intermetallic HgPt$_3$Al$_8$ (Pm$\bar{3}$m)
functional: DFT-r2SCAN
unit cell volume: 214.3 Å³
number of formula units Z: 1

intermetallic CdAl (R$\bar{3}$m)
functional: PET-MAD-S 1.6 (machine-learned potential)
remark: doubtful: it relaxed to a cell whose proportions differ from the given one's by over 8%
unit cell volume (hexagonal axes): 113.6 Å³
number of formula units Z: 3

WMoSTe$_3$ (Cm)
functional: PET-OMat-S+D3(BJ) (machine-learned potential)
unit cell volume: 273.0 Å³
number of formula units Z: 2

rutile MnF$_2$
functional: SevenNet-l3i5 (machine-learned potential)
unit cell volume (Z = 2): 82.74 Å³

Zn$_9$In(CN$_2$)$_{10}$ (P1)
functional: SCAN
unit cell volume: 1062 Å³
number of formula units Z: 2

intermetallic CoAg$_7$ (Fmmm)
functional: HSE12s
unit cell volume: 557.0 Å³
number of formula units Z: 4

intermetallic FeCo$_4$Zn$_5$ (P4/mmm)
functional: DFT-r2SCAN
unit cell volume: 122.0 Å³
number of atoms in the cell: 10

Li2SnSe3 (Cc)
functional: r2SCANh
unit cell volume (24 atoms): 615.1 Å³

RbPdPS$_4$ (I4/mcm)
functional: r2SCAN+rVV10
unit cell volume (Z = 4): 802.8 Å³

Zr7RhIn2 (P4/mmm)
functional: DFT-r2SCAN
unit cell volume: 427.0 Å³
number of formula units Z: 2
volume per atom: 21.35 Å³

zirconium iridium telluride ZrIr$_5$Te$_2$ (I4/mmm)
functional: DFT-PBE
unit cell volume: 330.7 Å³
number of atoms in the cell: 16

hexagonal close-packed Cd
functional: rSCAN
unit cell volume (2 atoms): 43.71 Å³

ordered Ru$_2$Si$_{0.5}$Ge$_{0.5}$ (Pmn2$_1$)
functional: DFT-HSE06
unit cell volume: 157.9 Å³
number of atoms in the cell: 12

CdSnAs2 (Ama2)
functional: DFT-PBEsol
unit cell volume: 901.3 Å³
number of atoms in the cell: 32

hcp Au
functional: DFT-PBE
unit cell volume: 36.01 Å³
number of atoms in the cell: 2
volume per atom: 18.01 Å³

titanium tin antimonide Ti$_6$SnSb$_2$ (P$\bar{6}$2m)
functional: DFT-PBEsol
unit cell volume (9 atoms): 166.4 Å³